Computed values

compound, space group, system, functional, remark, result
RbIF6, R-3m, -, r2SCAN, -, lowest optical phonon at the zone centre (negative if imaginary) -96.33 cm⁻¹; mean electronic relative permittivity 2.286; long-wavelength refractive index (mean over directions) 1.512; birefringence (extraordinary less ordinary index) 0.031
intermetallic Ta2V5, I4/mmm, on the lattice of Ta2Nb5, HSE06, -, lowest optical phonon at the zone centre (negative if imaginary) -66.12 cm⁻¹
ordered In0.25Al0.75Sb, Pmm2, +1.6% uniaxial strain along [100], r²SCAN+D4, -, lowest optical phonon at the zone centre (negative if imaginary) 48.89 cm⁻¹; mean electronic relative permittivity 11.10; long-wavelength refractive index (mean over directions) 3.331
YIrNiP2 (yttrium iridium nickel phosphide), I-4m2, -, HSE06, -, lowest optical phonon at the zone centre (negative if imaginary) 59.67 cm⁻¹
GePTe3, R-3, -3% biaxial strain in the (0001) plane, LDA, -, lowest optical phonon at the zone centre (negative if imaginary) 54.18 cm⁻¹
SrCuGe3 (strontium copper germanide), I4mm, -, PBEsol, -, lowest optical phonon at the zone centre (negative if imaginary) 95.34 cm⁻¹; resistivity from phonons at 300 K (in the basal plane) 11.49 μΩ cm; resistivity from phonons at 300 K (along c) 78.65 μΩ cm; electron-phonon coupling constant λ 0.372; electrons' mean free path at 300 K 11.52 nm
intermetallic InGa5Bi6, P3m1, -1% biaxial strain in the (0001) plane, PET-OMAD-S (machine-learned potential), -, lowest optical phonon at the zone centre (negative if imaginary) 16.73 cm⁻¹
AsNS2F6, C2/m, -, PET-OMat-S+D3(BJ) (machine-learned potential), -, lowest optical phonon at the zone centre (negative if imaginary) 41.61 cm⁻¹
Ga4NP2As, Cm, -, MACE-MPA-0 (machine-learned potential), -, lowest optical phonon at the zone centre (negative if imaginary) 77.55 cm⁻¹
K2CaCdBiSb, I2_12_12_1, -, r2SCAN, -, lowest optical phonon at the zone centre (negative if imaginary) 48.56 cm⁻¹
Au3TaSe4 (gold tantalum selenide), P-43m, -, LDA, -, lowest optical phonon at the zone centre (negative if imaginary) 33.55 cm⁻¹
intermetallic AuZn5, P-62m, at 7.5 GPa, HSE06, -, lowest optical phonon at the zone centre (negative if imaginary) 100.3 cm⁻¹
intermetallic LuTiGa, P4/nmm, -, PBEsol, -, lowest optical phonon at the zone centre (negative if imaginary) 76.54 cm⁻¹; resistivity from phonons at 300 K (in the basal plane) 60.62 μΩ cm; resistivity from phonons at 300 K (along c) 93.63 μΩ cm; electron-phonon coupling constant λ 0.418; electrons' mean free path at 300 K 2.703 nm
CdCo2O3, P3m1, -, MACE-MPA-0 (machine-learned potential), not the ground state, lowest optical phonon at the zone centre (negative if imaginary) 50.40 cm⁻¹
AgF (silver fluoride), P6_3/mmc, -, HISS, doubtful: it relaxed to a cell whose proportions differ from the given one's by over 8%, lowest optical phonon at the zone centre (negative if imaginary) 64.90 cm⁻¹
Zn2Ga2O5 (zinc gallium oxide), R3m, -, PBEsol, -, lowest optical phonon at the zone centre (negative if imaginary) 63.67 cm⁻¹
ordered Sn0.125Si0.875, I-42m, -, r2SCAN, -, lowest optical phonon at the zone centre (negative if imaginary) 117.5 cm⁻¹; mean lattice thermal conductivity at 300 K 42.29 W/(m K); lattice thermal conductivity across the c axis at 300 K 44.44 W/(m K); lattice thermal conductivity along the c axis at 300 K 37.99 W/(m K); mean lattice thermal conductivity at 300 K with a single isotope of each element 46.26 W/(m K)
NaAlO2 (sodium aluminum oxide), I-42d, -, LDA, -, lowest optical phonon at the zone centre (negative if imaginary) 156.5 cm⁻¹
AgTi2As3 (silver titanium arsenide), P-4m2, -, PET-OMat-S (machine-learned potential), -, lowest optical phonon at the zone centre (negative if imaginary) 58.32 cm⁻¹
MgZn4S2Se3, R3m, -, r2SCAN, -, lowest optical phonon at the zone centre (negative if imaginary) 37.38 cm⁻¹; mean electronic relative permittivity 5.589; long-wavelength refractive index (mean over directions) 2.364; birefringence (extraordinary less ordinary index) -0.049
Ba2SH2, P-3m1, -, PBEsol, -, lowest optical phonon at the zone centre (negative if imaginary) 71.90 cm⁻¹; mean electronic relative permittivity 4.392; long-wavelength refractive index (mean over directions) 2.096; birefringence (extraordinary less ordinary index) 0.014
Ni2AgCuIn2, P-6m2, -, PBEsol, -, lowest optical phonon at the zone centre (negative if imaginary) -61.60 cm⁻¹
Fe5Al4Si (iron aluminum silicide), P4/mmm, +1.5% biaxial strain in the (110) plane, PET-OMat-S (machine-learned potential), -, lowest optical phonon at the zone centre (negative if imaginary) 95.11 cm⁻¹
KNaAl2Si2, P4mm, -, PBEsol, -, lowest optical phonon at the zone centre (negative if imaginary) 105.9 cm⁻¹
cubic Mg2Si, -, -1% uniaxial strain along [111], PBEsol, -, lowest optical phonon at the zone centre (negative if imaginary) 259.7 cm⁻¹
Zn4SnS3Se2, Imm2, -, PET-OMAD-S (machine-learned potential), -, lowest optical phonon at the zone centre (negative if imaginary) -63.62 cm⁻¹
intermetallic CoNiGa2, P4/mmm, -, PBEsol, -, lowest optical phonon at the zone centre (negative if imaginary) 99.67 cm⁻¹
CsSrBiBr6 (cesium strontium bismuth bromide), P312, -, HSE06, -, lowest optical phonon at the zone centre (negative if imaginary) 18.53 cm⁻¹
intermetallic CrMn2Ni, P4/mmm, "+1.5% uniaxial strain along [100], other dimensions held", PBEsol, doubtful, lowest optical phonon at the zone centre (negative if imaginary) 183.9 cm⁻¹
MgY2B6 (magnesium yttrium boride), P6/mmm, -, PBEsol, -, lowest optical phonon at the zone centre (negative if imaginary) 187.9 cm⁻¹; resistivity from phonons at 300 K (in the basal plane) 58.12 μΩ cm; resistivity from phonons at 300 K (along c) 20.57 μΩ cm; electron-phonon coupling constant λ 0.620; electrons' mean free path at 300 K 5.196 nm
Na2SrPbBr6, R3, -, PBEsol, -, lowest optical phonon at the zone centre (negative if imaginary) 40.49 cm⁻¹; mean electronic relative permittivity 3.511; long-wavelength refractive index (mean over directions) 1.874; birefringence (extraordinary less ordinary index) -0.007
Mg2SrO3 (magnesium strontium oxide), P-3m1, -, LDA, -, lowest optical phonon at the zone centre (negative if imaginary) 137.4 cm⁻¹